YbAu (Pnma, orthorhombic) / r²SCAN / volume of the conventional unit cell: 191.7 Å³ / number of formula units Z: 4 / volume per atom: 23.96 Å³
Mn₃Ni₂AgP₃ (Amm2, orthorhombic) / MACE-MPA-0 (machine-learned potential) / volume of the conventional unit cell: 232.4 Å³ / number of formula units Z: 2 / volume per atom: 12.91 Å³
Zr₂HfTiO₈ (P1, triclinic) / GGA-PBEsol / volume of the conventional unit cell: 134.1 Å³ / number of atoms in the cell: 12
YLuO₃ (P3m1, trigonal) / GGA-PBEsol / volume of the conventional unit cell: 63.56 Å³ / number of atoms in the cell: 5
AgGeF₆ (P1̄, triclinic) / GGA-PBE / volume of the conventional unit cell (8 atoms): 115.8 Å³ / volume per atom: 14.47 Å³
Ag₂HgGeSSe₃ (Cm, monoclinic) / GGA-PBEsol / volume of the conventional unit cell (16 atoms): 398.0 Å³
TiMnSb (P4/nmm, tetragonal) / HISS+SOC / volume of the conventional unit cell: 100.3 Å³ / number of atoms in the cell: 6 / volume per atom: 16.72 Å³
In₃AlAs₄ (Cm, monoclinic) / BLYP+D3 / volume of the conventional unit cell: 454.8 Å³ / number of formula units Z: 2 / volume per atom: 28.43 Å³
Ga₃Si₅P₂ (I4̄m2, tetragonal) / r²SCAN / volume of the conventional unit cell (Z = 2): 410.8 Å³
CaC2-type BaC₂ / PET-OMATPES (a learned potential that was trained on r2SCAN), at its own relaxed structure and not DFT's / volume of the conventional unit cell: 138.1 Å³ / number of formula units Z: 2
GaBAs2 (Pmn21) / PET-MAD-S 1.6 (machine-learned potential) / volume of the conventional unit cell: 141.8 Å³ / number of formula units Z: 2 / volume per atom: 17.73 Å³
Nb₂S₅ (C2/m, monoclinic) / GGA-PBEsol / volume of the conventional unit cell: 363.4 Å³ / number of formula units Z: 2